Simulation summary

cubic CoIn in Pm-3m by r²SCAN (remark: another spin order may be lower) => net magnetic moment 0.77 μB/formula unit
tetragonal NiO4Sr2 in I4/mmm by r²SCAN (remark: the magnetic order is undecided) => net magnetic moment 0.60 μB/formula unit
(H3O)Ge2HBr2 in P3m1 by r2SCAN+rVV10 => total magnetization per formula unit 0.00 μB
orthorhombic CoFe14Ge in Cmmm by r²SCAN => total magnetic moment per formula unit 38.61 μB
tetragonal F6FeNaPd in P42nm by r²SCAN (remark: another spin order may be lower) => net magnetic moment 3.00 μB per formula unit
tetragonal Co2InNi in P4/mmm by HSE (remark: another spin order may be lower) => net moment per formula unit 4.27 μB
Zn2GeO3 in P4/nmm by r²SCAN => net magnetic moment 0.00 μB per formula unit
hexagonal IrKO2 in P63/mmc by r²SCAN => net moment 0.00 μB/formula unit
CuAlOS in P4/nmm by r²SCAN => total magnetic moment 0.00 μB/formula unit
LaGa2Ge2 in I4/mmm by GGA-PBE => net magnetic moment 0.00 μB/formula unit
hexagonal NpPd3 in P63/mmc by GGA-PBEsol (remark: another spin order may be lower) => magnetic moment 3.33 μB per formula unit
GdFeCo3C in P6/mmm by PBE+U (remark: another spin order may be lower) => M_tot 3.1 μB per formula unit